DFT results

PET-MAD-S 1.6 (machine-learned potential) run on Cd3MgSSe3 in P3m1 finished: bulk modulus B0 = 51 GPa
HSE06 run on Al2SiTe in I-42d, Ti_Al finished: (0/+) donor level above the valence band = 0.34 eV, (0/+) donor level below the conduction band = 1.24 eV, (-/0) acceptor level above the valence band = 1.25 eV, (-/0) acceptor level below the conduction band = 0.33 eV
r2SCAN run on Ni2Co7 in P-31m finished: main component Vzz of the EFG tensor at Ni = -0.27 ×10²¹ V/m², asymmetry parameter η of the Ni EFG tensor = 0.00, Ni quadrupolar coupling constant CQ (absolute value) = 1.06 MHz, maximum nickel nuclear quadrupole resonance (NQR) frequency = 0.531 MHz
r2SCAN run on Zn3AuRh2 in P4/mmm finished: bulk modulus B0 = 171 GPa
r2SCAN run on Ti2RuSi in Cm finished: largest local moment = 0.22 μ_B, saturation magnetic polarisation Js = 0.01 T, absolute value of the spin polarization at EF = 2 %
r2SCAN + spin-orbit coupling run on Ag2Te2O7 in Imma (remark: The undoped crystal's own electrons and holes change the coefficient by 10 μV/K or more up to 10²¹ per cm³ at 300 K, up to 10²¹ at 600 K and up to 10²¹ at 900 K, and the second set's often at heavier doping and lower temperature too. Those values, of which some even have their sign reversed, hang on the overlap, and on giving electrons and holes the same relaxation time. r2SCAN can close a real gap. HSE06 gives these bands a gap of 0.65 eV; The holes are so heavy that they may hop rather than move in bands, which the calculation assumes) finished: thermoelectric power of the undoped crystal parallel to the a axis at 300 K = -91 uV/K, thermoelectric power of the undoped crystal parallel to the a axis at 600 K = -92 uV/K, thermoelectric power of the undoped crystal parallel to the a axis at 900 K = -95 uV/K, undoped b-axis Seebeck coefficient at 300 K = -57 uV/K, undoped b-axis Seebeck coefficient at 600 K = -75 uV/K, undoped b-axis Seebeck coefficient at 900 K = -84 uV/K
r2SCAN run on Pd6Mg5Sb in Cmmm finished: V/N = 16.2 A^3/atom
r2SCAN run on MoRuAl in P-6m2 finished: elastic-constant Debye temperature TD = 404.6 K